Calculated properties

## ULiCl$_{5}$ in C2/c
r2SCAN+U results
principal component of the electric field gradient at the lithium site: -0.011 ×10²¹ V/m²
asymmetry parameter of the electric field gradient at Li: 0.76
unsigned quadrupole coupling constant (QCC) of Li: 0.010 MHz
highest ν$_{NQR}$(Li): 0.006 MHz

## NpNiLi$_{2}$O$_{6}$ in P1
r2SCAN+U results
ΔE$_{hull}$: 114 meV per atom
crystallographic density D$_{x}$: 6.43 g/cm3
spin-orbit-corrected formation energy per atom: -2.183 eV/atom

## RuMoV$_{14}$ in P4/mmm
DFT (r2SCAN) results
d(log moment)/d(log volume): 12.3
modulus of hydrostatic compression: 195 GPa

## Ga$_{2}$TeS$_{2}$ in I4$_{1}$md
r2SCAN+rVV10 shifted to the HSE06 gap results
photon energy hν at the 1 per micron onset of direct absorption: 3.18 eV
calculated E$_{onset}$ − E$_{g}$: 0.16 eV
photon energy hν at the 10 per micron onset of direct absorption: 3.42 eV
absorption coefficient at 589 nm from direct transitions: 0.00 per μm
ideal solar cell efficiency for a 0.5 μm thick absorber with direct absorption only: 2.8 %